* Y2Co2GeC (space group Immm): r2SCAN meta-GGA mean Bader charge (Y) 1.72 e, mean Bader charge (Co) -0.55 e, mean Bader charge (Ge) -0.73 e, mean Bader charge (C) -1.61 e
* Nb5W2 (space group I4/mmm): r2SCAN meta-GGA mean Bader charge (Nb) 0.16 e, mean Bader charge (W) -0.40 e
* Tl2AgBr3Cl (space group Amm2): r²SCAN+rVV10 mean Bader charge (Tl) 0.71 e, mean Bader charge (Ag) 0.64 e, mean Bader charge (Br) -0.49 e, mean Bader charge (Cl) -0.60 e
* Mg5CuZn4 (space group P4/mmm): r2SCAN meta-GGA mean Bader charge (Mg) 1.55 e, mean Bader charge (Cu) -1.68 e, mean Bader charge (Zn) -1.51 e
* Ba3CeMgS6 (space group R-3c): r²SCAN+rVV10 mean Bader charge (Ba) 1.49 e, mean Bader charge (Ce) 1.93 e, mean Bader charge (Mg) 1.69 e, mean Bader charge (S) -1.35 e
* Sc2NiSi3 (space group Fmmm): r2SCAN meta-GGA mean Bader charge (Sc) 1.59 e, mean Bader charge (Ni) -1.16 e, mean Bader charge (Si) -0.68 e
* Bi6Ti3WO18 (space group P1): r2SCAN meta-GGA mean Bader charge (Bi) 2.00 e, mean Bader charge (Ti) 2.31 e, mean Bader charge (W) 3.12 e, mean Bader charge (O) -1.22 e
* La2MnPt3Ga4 (space group P-4m2): r2SCAN meta-GGA mean Bader charge (La) 1.63 e, mean Bader charge (Mn) 0.48 e, mean Bader charge (Pt) -1.48 e, mean Bader charge (Ga) 0.18 e
* Ti2Ta2VB6 (space group Cmmm): r2SCAN meta-GGA mean Bader charge (Ti) 1.38 e, mean Bader charge (Ta) 0.98 e, mean Bader charge (V) 1.29 e, mean Bader charge (B) -1.00 e
* Sc2Co2Ni15 (space group R-3m): r2SCAN meta-GGA mean Bader charge (Sc) 1.69 e, mean Bader charge (Co) 0.16 e, mean Bader charge (Ni) -0.25 e
* Ba2Pu2O7 (space group Imma): r²SCAN+U mean Bader charge (Ba) 1.61 e, mean Bader charge (Pu) 2.62 e, mean Bader charge (O) -1.21 e
* Zr2IrSi (space group Amm2): r2SCAN meta-GGA mean Bader charge (Zr) 1.63 e, mean Bader charge (Ir) -2.10 e, mean Bader charge (Si) -1.16 e
* Hf2Pd2Au2InAl (space group P-4m2): r2SCAN meta-GGA mean Bader charge (Hf) 1.78 e, mean Bader charge (Pd) -1.17 e, mean Bader charge (Au) -1.51 e, mean Bader charge (In) 0.36 e, mean Bader charge (Al) 1.44 e
* Ca3(SeO3)2I2 (space group C2/c): r2SCAN meta-GGA mean Bader charge (Ca) 1.63 e, mean Bader charge (Se) 2.03 e, mean Bader charge (I) -0.74 e, mean Bader charge (O) -1.25 e
* Bi2Se2S (space group Pnma): r²SCAN+rVV10 mean Bader charge (Bi) 1.21 e, mean Bader charge (Se) -0.75 e, mean Bader charge (S) -0.91 e
* Y3Ni2Au (space group P4/mmm): r2SCAN meta-GGA mean Bader charge (Y) 1.57 e, mean Bader charge (Ni) -1.55 e, mean Bader charge (Au) -1.59 e